{"formula": "triclinic La₄As₂O₄S₅", "sg": "No. 1", "xc": "r2SCAN", "La 5d PDOS per atom integrated over occupied states": 1.2, "La 5d-band center vs. VBM (occupied states) [eV]": -3.02, "La 4f PDOS per atom integrated over occupied states": 0.2, "La 4f-band center vs. VBM (occupied states) [eV]": -2.23, "As 4s PDOS per atom integrated over occupied states": 1.7, "As 4s-band center vs. VBM (occupied states) [eV]": -10.45}